r2SCAN+rVV10 run on vacancy-ordered double perovskite Rb2PdBr6 [Fm-3m], (331) surface, ending in 2 Br (out of RbBr3) over RbBr (out of RbBr3) and Pd, from the bulk band edges finished: VBM depth below vacuum = 6.69 eV